Crystal, Space group, Case, Theory, Remark, Result
orthorhombic InAgS2, -, In self-interstitial, HSE06, further charges may be stable, trap level Et − Ev (+/0) 1.58 eV; donor ionization energy (+/0) 0.02 eV
Cd4SiS6, "Cc, No. 9", -, r2SCAN, -, average Bader volume of Cd 19.4 Å³; average Bader volume of Si 5.4 Å³; average Bader volume of S 29.1 Å³
AgPd2Mo, "P4/mmm, No. 123", -, r2SCAN, -, spectral extent of optical hyperbolicity 0.00 eV; absorptive part ε2 of the interband dielectric function averaged from 800 to 2500 nm 44
Rh2O3(II)-type Ga2O3, -, interstitial Li atom, r²SCAN with HSE06 band edges, -, trap level Et − Ev (+/0) 4.28 eV; donor ionization energy (+/0) 0.01 eV
ordered W0.5Mo0.5TeSe, "P-3m1, No. 164", -, r²SCAN+rVV10, -, distance between the nearest tungsten and selenium atoms 2.55 angstrom; distance between the nearest molybdenum and tellurium atoms 2.70 angstrom
Cu3Y3Sb4, "I-43d, No. 220", -, r2SCAN, -, high-frequency edge of the phonon DOS 207 cm⁻¹; ⟨ωph⟩ 133 cm⁻¹; Debye temperature from the mean phonon frequency 255 K; largest phonon DOS gap 0 cm⁻¹; E_ZPE 24.8 meV/atom; specific heat cv at 298 K 0.254 kJ/(kg K)
a-Al2O3 covered by Ca3Ir, -, -, r²SCAN with HSE06 band edges, a learned potential made the glass; doubtful, hole Schottky barrier 4.97 eV
CsBe2P3O10, C2/c, -, r2SCAN, -, volume per atom 13.8 Å^3/atom
TiVFeCo, F-43m, -, WC, -, net magnetization 0.44 Bohr magnetons per atom
Cu5Pd6Te, "Immm, No. 71", -, r2SCAN, "metallic, and in good metals electrons carry most of the heat", K/G 3.60; speed of sound (longitudinal) 4.51 km s⁻¹; transverse wave speed cT 2.03 km s⁻¹; average sound velocity 2.29 km s⁻¹; Debye temperature (ΘD) 282 K; glass limit of κ_lat 0.82 W/(m·K)
Au3SbTe, "R3m, No. 160", -, r²SCAN+rVV10, -, density of states at the Fermi energy 0.046 per eV per atom
W6VTa, "P4/mmm, No. 123", -, r2SCAN, -, D(EF) with spin-orbit interaction 0.36 per eV per atom; E_coh with spin-orbit coupling 7.30 eV/atom